According to r²SCAN, Li3Mg2NpO6 (space group C2/m) has a magnetic moment of 0.17 μB/atom.
According to r²SCAN, NiPdBi2 (space group P-3m1) has a mean Bader charge (Ni) of -0.16 e, a mean Bader charge (Pd) of -0.43 e and a mean Bader charge (Bi) of 0.30 e.
According to PBEsol, CdHg5Te6 (space group P3m1) (+1.6% [0001] uniaxial strain, lateral dimensions fixed) (remark: without LO-TO splitting) has a highest zone-center phonon of 143 cm-1.
At the PBEsol level, an Al2PtYZn(100) slab (space group I4mm) (8.2 Å slab) shows a density of states within about 0.2 eV of the Fermi level of 0.604 states/eV per atom.
At the r²SCAN level, Cu4MgSr2Zn3 (space group P-4m2) shows a mean Bader basin volume (Sr) of 19.2 Å³, a mean Bader basin volume (Mg) of 8.4 Å³, a mean Bader basin volume (Cu) of 22.0 Å³ and a mean Bader basin volume (Zn) of 19.9 Å³.
According to r²SCAN, Cd2Hg2SeS2Te (space group Pm) (+2% uniaxial strain along [010], other dimensions held) has a lowest optical phonon at the zone centre (negative if imaginary) of 12.57 cm⁻¹.
At the LC-ωPBE level, SSeSi (space group P2_1/c) (-2% strain applied along the [001] axis) shows an onset of strong absorption (10 per μm) of 9.230 eV, a reflectance at 589 nm of 9.241 %, a refractive index at 589 nm of 1.873, an extinction coefficient at 589 nm of 0.000, a refractive index at 193 nm of 2.072 and an extinction coefficient at 193 nm of 0.000.
According to r²SCAN, PrNi2B2C (space group I4/mmm) has a superconducting temperature at other mu star without 4f moments (0.10) of 0.43 K and a superconducting temperature at other mu star without 4f moments (0.16) of 0.00 K.
According to r²SCAN, Al4Ge2Sr3 (space group P-62m) has a resistivity times mean free path along worst axis of 32.0 ×10⁻¹⁶ Ω m².
At the PBEsol+DMFT level, BaLaFe2O5 (space group P4/mmm) shows a largest lasting moment of a d shell in the paramagnet of 4.239 μB and a largest instantaneous moment of a d shell of 4.301 μB.
According to HISS, a CuMg3Y3Zn2(10-10) slab (space group P-62m) (12.8 Å slab) has a calculated band gap of 0.00 eV.
At the r²SCAN level, NiAlSi (space group Pnma) shows a resistivity times mean free path along worst axis of 13.3 ×10⁻¹⁶ Ω m².